Compound, Symmetry, Case, Theory, Result
Zr3Co2AuAl3, "P-62m, hexagonal", -, r2SCAN, Vzz(Zr) 5.63 ×10²¹ V/m²; EFG asymmetry parameter η at the Zr site 0.42; unsigned quadrupole coupling constant (QCC) of Zr 24.0 MHz; Zr NQR frequency ν_NQR (highest line) 6.97 MHz; Vzz(Co) 8.26 ×10²¹ V/m²; EFG asymmetry parameter η at the Co site 0.00
InCdGaF6, "P312, trigonal", -, PET-MAD-S 1.6 (machine-learned potential), single-crystal elastic constant C44 8.79 GPa; VRH Poisson's ratio 0.386; polycrystalline longitudinal elastic wave velocity vl 3.299 km s⁻¹; transverse elastic wave velocity in the polycrystal 1.423 km s⁻¹; Debye characteristic temperature from elastic data 185.5 K
Sc2Rh5AlB2, "P4/mbm, tetragonal", -, r2SCAN, occupation n_3d per Sc atom 1.7; normalized first moment of the occupied Sc 3d projected density of states about EF -2.82 eV; occupation n_4d per Rh atom 8.3; normalized first moment of the occupied Rh 4d projected density of states about EF -3.25 eV; occupation n_3p per Al atom 2.2; normalized first moment of the occupied Al 3p projected density of states about EF -3.51 eV
YBO3, "Cmcm, orthorhombic", temperature: 300, "Boltzmann equation in PET-MAD, on a structure that the potential relaxed and DFT didn't", "average κL at 300 K (MLIP, BTE) 6.56 W/m·K; MLIP-BTE lattice thermal conductivity κL in the best-conducting direction at 300 K 7.38 W/m·K; lattice thermal conductivity along the least conductive direction at 300 K (BTE, machine-learned potential) 5.79 W/m·K; κL,max/κL,min at 300 K (MLIP, BTE) 1.27; isotopically pure mean κL at 300 K (MLIP, BTE) 6.58 W/m·K; average phonon broadening relative to mode frequency at 300 K from the BTE with a machine-learning force field 1.66 %"